First-principles data

VHg2CsCl8 (space group P-1, no. 2) / r2SCAN+rVV10 / unit-cell volume (Z = 1) 339.5 Å³
antifluorite Mg2Sn (space group Fm-3m) / PBE+D3(BJ) / cell volume 302.2 Å³ / number of formula units Z 4
Ga3Mn6MgAs3 (space group P-6m2, no. 187) / PET-OMat-S (machine-learned potential) / unit cell volume 186.5 Å³ / number of atoms in the cell 13 / volume per atom 14.34 Å³
SbB2O2F5 (space group P-1, no. 2) / r²SCAN / unit-cell volume (20 atoms) 269.6 Å³